r2SCAN+rVV10 predicts that Ba2MnAlS5 in Cmc21, no. 36 has a magnon band width of 24 meV and a velocity of the slowest spin waves of 0.70 km/s. r2SCAN meta-GGA predicts that BaV6Se8 in R-3 (remark: With all its spins parallel, the crystal lies 142 meV per spin above this order in r2SCAN, which is far more than in the model. So its spins don't follow the model, and none of these values can be relied on) has a magnon band width of 194 meV. r2SCAN meta-GGA predicts that CuNiCoSe4 in Imma, no. 74 has a magnon band width of 318 meV. r2SCAN meta-GGA gives Sc6AgTe2 in Pnma, no. 62 a magnon band width of 49 meV. r2SCAN meta-GGA gives Ti5NbBi2 in P-4m2 a magnon band width of 333 meV.